Simulation summary

## strontium tetraphosphate (space group P-1, #2)
r²SCAN results
hole mass (at 27° from the normal to the ab plane): 2.8 m_e
hole mass (at 26° from a): 40 m_e

## AgBi2RuO6 (space group R3, #146)
r²SCAN results
hole mass (in the ab plane): 3.4 m_e
hole mass (along c): 4.1 m_e

## DyTa7O19 (space group P-6c2, #188)
r²SCAN results
hole mass (in the ab plane): 8.0 m_e
hole mass (along c): 11 m_e

## Ni(NH3)4(SCN)2 (space group C2/m, #12)
r²SCAN+rVV10 results
hole mass (at 20° from [10−1]): 8.7 m_e
hole mass (along b): 17 m_e

## Tl3PbIn3Br8 (space group R-3m, #166)
r²SCAN+rVV10 results
hole mass (in the ab plane): 0.43 m_e
hole mass (along c): 0.39 m_e

## K2Li3F5 (space group Amm2, #38)
r²SCAN results
hole mass (along b): 5.0 m_e
hole mass (along a): 8.8 m_e

## Zn5Te4S (space group Imm2, #44)
r²SCAN+rVV10 results
hole mass (along a): 0.15 m_e
hole mass (along c): 0.63 m_e
hole mass (along b): 23 m_e

## PaI2Br2 (space group Pbam, #55)
r²SCAN+rVV10 results
hole mass (along c): 0.18 m_e
hole mass (along a): 19 m_e

## AgZnInTe3 (space group Cm, #8)
r²SCAN+rVV10 results
hole mass (along b): 0.17 m_e
hole mass (along c): 0.89 m_e

## C11H18N2O3S2 (space group P-1, #2)
r²SCAN+rVV10 results
hole mass (at 13° from [110]): 14 m_e

## BiBO3 (space group P2/c)
r²SCAN results
hole mass (at 20° from [10−1]): 0.46 m_e
hole mass (along [101]): 2.1 m_e
hole mass (along b): 5.3 m_e

## Li4CuNBr2 (space group Immm, #71)
r²SCAN results
hole mass (along a): 0.41 m_e
hole mass (along b): 25 m_e